Simulation summary

Task: estimate the PBEsol result for In3GaAl4P6As2 (#6).
Answer: cell volume (16 atoms) 364.7 Å³

Q: What does r²SCAN+rVV10 give for LiBaBi2Br (P4/nmm)?
A: The cell volume (10 atoms) is 306.0 Å³.

Q: What does MS-PBEl give for Cs2SeN2 (#166)?
A: The cell volume (hexagonal axes, Z = 3) is 516.8 Å³.

Q: What does PBE give for La2ScLuO6 (#123)?
A: The cell volume is 143.2 Å³ and the number of atoms in the cell is 10.

Task: estimate the r²SCAN result for AlW2Mo5 (#139).
Answer: cell volume (16 atoms) 249.1 Å³

Q: What does r²SCAN+rVV10 give for Y3SnSe2 (#71)?
A: The cell volume (12 atoms) is 310.6 Å³ and the volume per atom is 25.88 Å³.

Task: estimate the PBE result for MgAgAs (#216).
Answer: cell volume (12 atoms) 254.5 Å³

Task: estimate the r²SCAN result for GdCoB4 (#55).
Answer: cell volume (24 atoms) 232.3 Å³ and volume per atom 9.680 Å³

Task: estimate the PBEsol result for Ge2SbPO (#8).
Answer: cell volume (40 atoms) 871.2 Å³ and volume per atom 21.78 Å³

Q: What does PET-OMat-S+D3(BJ) (machine-learned potential) give for Cu4InGaAl2S8 (#38)?
A: The cell volume is 601.1 Å³ and the number of formula units Z is 2.

Task: estimate the PBEsol result for Pd3NiAu2 (P4/mmm).
Answer: cell volume 88.10 Å³, number of formula units Z 1 and volume per atom 14.68 Å³

Task: estimate the PBEsol result for V3Hf2Ta3C8 (P2/m).
Answer: cell volume (16 atoms) 166.8 Å³